When Y4GeSiC (Cmcm) is calculated with r2SCAN, the imaginary dielectric function ε2 (interband only) at 0.5 eV is 20, the imaginary dielectric function ε2 (interband only) at 0.75 eV is 22, the imaginary dielectric function ε2 (interband only) at 1 eV is 16, the imaginary dielectric function ε2 (interband only) at 1.25 eV is 15, the imaginary dielectric function ε2 (interband only) at 1.5 eV is 14 and the imaginary dielectric function ε2 (interband only) at 2 eV is 17.

When hexagonal EuZn₅ (P6/mmm) is calculated with r2SCAN, the imaginary dielectric function ε2 (interband only) at 3 eV is 17 and the imaginary dielectric function ε2 (interband only) at 5 eV is 5.0.

When monoclinic Ni₃RuSi₄ (Pm) is calculated with r2SCAN, the imaginary dielectric function ε2 (interband only) at 0.5 eV is 16, the imaginary dielectric function ε2 (interband only) at 0.75 eV is 16, the imaginary dielectric function ε2 (interband only) at 1 eV is 22, the imaginary dielectric function ε2 (interband only) at 1.25 eV is 21, the imaginary dielectric function ε2 (interband only) at 1.5 eV is 16 and the imaginary dielectric function ε2 (interband only) at 2 eV is 18.

We ran r2SCAN on orthorhombic La₂YAu₃ (Cmmm) and found that its imaginary dielectric function ε2 (interband only) at 3 eV is 4.6 and its imaginary dielectric function ε2 (interband only) at 5 eV is 8.8.

We ran r2SCAN on rhombohedral BaMo₆Se₈ (R3̄) and found that its imaginary dielectric function ε2 (interband only) at 3 eV is 12 and its imaginary dielectric function ε2 (interband only) at 5 eV is 12.

When orthorhombic Pd₆PtAg₅ (Immm) is calculated with r2SCAN, the imaginary dielectric function ε2 (interband only) at 3 eV is 9.9 and the imaginary dielectric function ε2 (interband only) at 5 eV is 4.7.

When orthorhombic Y₅Ru₂In₂ (Cmce) is calculated with r2SCAN, the imaginary dielectric function ε2 (interband only) at 0.5 eV is 87, the imaginary dielectric function ε2 (interband only) at 0.75 eV is 62, the imaginary dielectric function ε2 (interband only) at 1 eV is 42, the imaginary dielectric function ε2 (interband only) at 1.25 eV is 36, the imaginary dielectric function ε2 (interband only) at 1.5 eV is 28 and the imaginary dielectric function ε2 (interband only) at 2 eV is 17.

We ran r2SCAN on orthorhombic La₂AuO₄ (Cmce) and found that its imaginary dielectric function ε2 (interband only) at 3 eV is 1.9 and its imaginary dielectric function ε2 (interband only) at 5 eV is 2.3.